Crystal; Symmetry; Method; Result
Pb2Ti4O9F2; C2/m; r²SCAN; "hole effective mass along b 1.4 m₀; effective hole mass along a direction tilted 2° from the c axis 2.1 m₀"
Sn2H3CPO3Cl2; P-1, no. 2; r2SCAN+rVV10; "effective hole mass at 10 degrees from the direction perpendicular to the a–c plane 1.0 m₀; effective mass of holes in a direction inclined at 12° to [10−1] 4.0 m₀; mh* (29° from a) 7.3 m₀"
SrAl2Si2O8; P-3c1, no. 165; r²SCAN; "effective mass of holes in the a–b plane 5.2 m₀; effective mass of holes in the c direction 1.6 m₀"
HgCd3S4; Pmn2_1, no. 31; r2SCAN+rVV10; "hole mass along the a-axis 1.0 m₀; hole effective mass along b 1.0 m₀; effective mass of holes in the c direction 1.4 m₀"